Computed values

1. BaGaH5 (space group P21), holes: r2SCAN+SOC Seebeck coefficient at 900 K (doping 1e+18 per cm³) 675 μV/K, Seebeck coefficient at 900 K (doping 1e+19 per cm³) 477 μV/K, Seebeck coefficient at 900 K (doping 1e+20 per cm³) 285 μV/K, Seebeck coefficient at 900 K (doping 1e+21 per cm³) 125 μV/K
2. HfSe3 (space group #11), electrons: r2SCAN+SOC (remark: The undoped crystal's own electrons and holes change the coefficient by 10 μV/K or more up to 10¹⁹ per cm³ at 600 K and up to 10²⁰ at 900 K, and the second set's often at heavier doping and lower temperature too. Those values hang on the gap, and on giving electrons and holes the same relaxation time. r2SCAN usually makes a gap too narrow. HSE06 gives these bands a gap of 0.79 eV) Seebeck coefficient at 900 K (doping 1e+18 per cm³) -218 μV/K, Seebeck coefficient at 900 K (doping 1e+19 per cm³) -279 μV/K, Seebeck coefficient at 900 K (doping 1e+20 per cm³) -299 μV/K, Seebeck coefficient at 900 K (doping 1e+21 per cm³) -130 μV/K
3. CaYCuS3 (space group #63), holes: r2SCAN+SOC Seebeck coefficient at 900 K (doping 1e+18 per cm³) 747 μV/K, Seebeck coefficient at 900 K (doping 1e+19 per cm³) 550 μV/K, Seebeck coefficient at 900 K (doping 1e+20 per cm³) 353 μV/K, Seebeck coefficient at 900 K (doping 1e+21 per cm³) 168 μV/K
4. La2Zr2O5S2 (space group #139), holes: HSE06+SOC Seebeck coefficient at 900 K (doping 1e+18 per cm³) 677 μV/K, Seebeck coefficient at 900 K (doping 1e+19 per cm³) 480 μV/K, Seebeck coefficient at 900 K (doping 1e+20 per cm³) 288 μV/K, Seebeck coefficient at 900 K (doping 1e+21 per cm³) 141 μV/K
5. α-Mg3Bi2, electrons: r2SCAN+SOC (remark: The undoped crystal's own electrons and holes change the coefficient by 10 μV/K or more up to 10²⁰ per cm³ at 300 K, up to 10²⁰ at 600 K and up to 10²⁰ at 900 K, and the second set's often at heavier doping and lower temperature too. Those values hang on the overlap, and on giving electrons and holes the same relaxation time. r2SCAN can close a real gap. HSE06 gives these bands no gap) Seebeck coefficient at 900 K (doping 1e+18 per cm³) -91 μV/K, Seebeck coefficient at 900 K (doping 1e+19 per cm³) -93 μV/K, Seebeck coefficient at 900 K (doping 1e+20 per cm³) -109 μV/K, Seebeck coefficient at 900 K (doping 1e+21 per cm³) -83 μV/K
6. Ge5Te4Se (space group #12), holes: HSE06+SOC Seebeck coefficient at 900 K (doping 1e+19 per cm³) 242 μV/K, Seebeck coefficient at 900 K (doping 1e+20 per cm³) 206 μV/K, Seebeck coefficient at 900 K (doping 1e+21 per cm³) 94 μV/K
7. NaLa(SO4)2 (space group #2), electrons: r2SCAN+SOC (remark: The electrons are so heavy that they may hop rather than move in bands, which the calculation assumes) Seebeck coefficient at 900 K (doping 1e+18 per cm³) -922 μV/K, Seebeck coefficient at 900 K (doping 1e+19 per cm³) -724 μV/K, Seebeck coefficient at 900 K (doping 1e+20 per cm³) -525 μV/K, Seebeck coefficient at 900 K (doping 1e+21 per cm³) -326 μV/K
8. petedunnite (CaZnSi2O6), electrons: HSE06+SOC Seebeck coefficient at 900 K (doping 1e+18 per cm³) -523 μV/K, Seebeck coefficient at 900 K (doping 1e+19 per cm³) -327 μV/K, Seebeck coefficient at 900 K (doping 1e+20 per cm³) -146 μV/K
9. PbSb2O6-type SrSb2O6 (space group #162), electrons: r2SCAN+SOC Seebeck coefficient at 900 K (doping 1e+18 per cm³) -529 μV/K, Seebeck coefficient at 900 K (doping 1e+19 per cm³) -333 μV/K, Seebeck coefficient at 900 K (doping 1e+20 per cm³) -153 μV/K
10. Ba2Ag2HfSe5 (space group C2/m), holes: r2SCAN+SOC (remark: The undoped crystal's own electrons and holes change the coefficient by 10 μV/K or more up to 10¹⁸ per cm³ at 600 K and up to 10¹⁹ at 900 K, and the second set's often at heavier doping and lower temperature too. Those values, of which some even have their sign reversed, hang on the gap, and on giving electrons and holes the same relaxation time. r2SCAN usually makes a gap too narrow. HSE06 gives these bands a gap of 0.85 eV) Seebeck coefficient at 900 K (doping 1e+18 per cm³) -22 μV/K, Seebeck coefficient at 900 K (doping 1e+19 per cm³) 218 μV/K, Seebeck coefficient at 900 K (doping 1e+20 per cm³) 194 μV/K, Seebeck coefficient at 900 K (doping 1e+21 per cm³) 88 μV/K
11. Sc2GeTe4 (space group #12), electrons: r2SCAN+SOC (remark: The undoped crystal's own electrons and holes change the coefficient by 10 μV/K or more up to 10¹⁹ per cm³ at 600 K and up to 10²⁰ at 900 K, and the second set's often at heavier doping and lower temperature too. Those values hang on the gap, and on giving electrons and holes the same relaxation time. r2SCAN usually makes a gap too narrow. HSE06 gives these bands a gap of 0.66 eV) Seebeck coefficient at 900 K (doping 1e+18 per cm³) -89 μV/K, Seebeck coefficient at 900 K (doping 1e+19 per cm³) -174 μV/K, Seebeck coefficient at 900 K (doping 1e+20 per cm³) -260 μV/K, Seebeck coefficient at 900 K (doping 1e+21 per cm³) -102 μV/K
12. ZnWN2 (space group P63mc), holes: r2SCAN+SOC (remark: The undoped crystal's own electrons and holes change the coefficient by 10 μV/K or more up to 10¹⁹ per cm³ at 300 K, up to 10²⁰ at 600 K and up to 10²⁰ at 900 K, and the second set's often at heavier doping and lower temperature too. Those values, of which some even have their sign reversed, hang on the overlap, and on giving electrons and holes the same relaxation time. r2SCAN can close a real gap. HSE06 gives these bands a gap of 0.35 eV) Seebeck coefficient at 900 K (doping 1e+18 per cm³) -80 μV/K, Seebeck coefficient at 900 K (doping 1e+19 per cm³) -72 μV/K
13. MgCdTe2 (space group Pmc21), holes: r2SCAN+SOC Seebeck coefficient at 900 K (doping 1e+18 per cm³) 665 μV/K, Seebeck coefficient at 900 K (doping 1e+19 per cm³) 467 μV/K, Seebeck coefficient at 900 K (doping 1e+20 per cm³) 273 μV/K, Seebeck coefficient at 900 K (doping 1e+21 per cm³) 104 μV/K
14. Sr4RhNbO8 (space group Cmmm), holes: HSE06+SOC Seebeck coefficient at 900 K (doping 1e+18 per cm³) 778 μV/K, Seebeck coefficient at 900 K (doping 1e+19 per cm³) 579 μV/K, Seebeck coefficient at 900 K (doping 1e+20 per cm³) 381 μV/K, Seebeck coefficient at 900 K (doping 1e+21 per cm³) 185 μV/K
15. Ca3Ga2N4 (space group #15), holes: HSE06+SOC Seebeck coefficient at 900 K (doping 1e+18 per cm³) 663 μV/K, Seebeck coefficient at 900 K (doping 1e+19 per cm³) 465 μV/K, Seebeck coefficient at 900 K (doping 1e+20 per cm³) 276 μV/K, Seebeck coefficient at 900 K (doping 1e+21 per cm³) 134 μV/K
16. Cd4SeS3 (space group #31), electrons: HSE06+SOC Seebeck coefficient at 900 K (doping 1e+18 per cm³) -405 μV/K, Seebeck coefficient at 900 K (doping 1e+19 per cm³) -216 μV/K, Seebeck coefficient at 900 K (doping 1e+20 per cm³) -76 μV/K
17. Pd3S (space group #63), holes: r2SCAN+SOC (remark: The undoped crystal's own electrons and holes change the coefficient by 10 μV/K or more up to 10²¹ per cm³ at 300 K, up to 10²¹ at 600 K and up to 10²¹ at 900 K, and the second set's often at heavier doping and lower temperature too. Those values, of which some even have their sign reversed, hang on the overlap, and on giving electrons and holes the same relaxation time. r2SCAN can close a real gap. HSE06 gives these bands no gap) Seebeck coefficient at 900 K (doping 1e+18 per cm³) -14 μV/K, Seebeck coefficient at 900 K (doping 1e+19 per cm³) -14 μV/K, Seebeck coefficient at 900 K (doping 1e+20 per cm³) -13 μV/K, Seebeck coefficient at 900 K (doping 1e+21 per cm³) -6 μV/K
18. La2MgO4 (space group Cmce), holes: HSE06+SOC Seebeck coefficient at 900 K (doping 1e+18 per cm³) 876 μV/K, Seebeck coefficient at 900 K (doping 1e+19 per cm³) 678 μV/K, Seebeck coefficient at 900 K (doping 1e+20 per cm³) 480 μV/K, Seebeck coefficient at 900 K (doping 1e+21 per cm³) 284 μV/K
19. BiSe2 (space group C2/m), holes: HSE06+SOC Seebeck coefficient at 900 K (doping 1e+18 per cm³) 597 μV/K, Seebeck coefficient at 900 K (doping 1e+19 per cm³) 551 μV/K, Seebeck coefficient at 900 K (doping 1e+20 per cm³) 358 μV/K, Seebeck coefficient at 900 K (doping 1e+21 per cm³) 178 μV/K
20. Ag3GeF7 (space group #8), holes: r2SCAN+SOC (remark: The undoped crystal's own electrons and holes change the coefficient by 10 μV/K or more up to 10¹⁹ per cm³ at 900 K, and the second set's often at heavier doping and lower temperature too. Those values hang on the gap, and on giving electrons and holes the same relaxation time. r2SCAN usually makes a gap too narrow. HSE06 gives these bands a gap of 2.51 eV; The holes are so heavy that they may hop rather than move in bands, which the calculation assumes) Seebeck coefficient at 900 K (doping 1e+18 per cm³) 176 μV/K, Seebeck coefficient at 900 K (doping 1e+19 per cm³) 604 μV/K, Seebeck coefficient at 900 K (doping 1e+20 per cm³) 416 μV/K, Seebeck coefficient at 900 K (doping 1e+21 per cm³) 214 μV/K
21. Sr2Mg(BO3)2 (space group #12), electrons: HSE06+SOC Seebeck coefficient at 900 K (doping 1e+18 per cm³) -581 μV/K, Seebeck coefficient at 900 K (doping 1e+19 per cm³) -384 μV/K, Seebeck coefficient at 900 K (doping 1e+20 per cm³) -200 μV/K, Seebeck coefficient at 900 K (doping 1e+21 per cm³) -92 μV/K
22. M-fergusonite PrNbO4, electrons: r2SCAN+SOC Seebeck coefficient at 900 K (doping 1e+18 per cm³) -785 μV/K, Seebeck coefficient at 900 K (doping 1e+19 per cm³) -587 μV/K, Seebeck coefficient at 900 K (doping 1e+20 per cm³) -390 μV/K, Seebeck coefficient at 900 K (doping 1e+21 per cm³) -200 μV/K
23. SnGeO3 (space group #148), holes: r2SCAN+SOC Seebeck coefficient at 900 K (doping 1e+18 per cm³) 560 μV/K, Seebeck coefficient at 900 K (doping 1e+19 per cm³) 364 μV/K, Seebeck coefficient at 900 K (doping 1e+20 per cm³) 180 μV/K, Seebeck coefficient at 900 K (doping 1e+21 per cm³) 72 μV/K
24. Zr3Ni4Bi2Sb2 (space group #121), holes: r2SCAN+SOC (remark: The undoped crystal's own electrons and holes change the coefficient by 10 μV/K or more up to 10¹⁸ per cm³ at 600 K and up to 10¹⁹ at 900 K, and the second set's often at heavier doping and lower temperature too. Those values, of which some even have their sign reversed, hang on the gap, and on giving electrons and holes the same relaxation time. HSE06 gives these bands a gap of 0.59 eV) Seebeck coefficient at 900 K (doping 1e+18 per cm³) -52 μV/K, Seebeck coefficient at 900 K (doping 1e+19 per cm³) 182 μV/K, Seebeck coefficient at 900 K (doping 1e+20 per cm³) 272 μV/K, Seebeck coefficient at 900 K (doping 1e+21 per cm³) 118 μV/K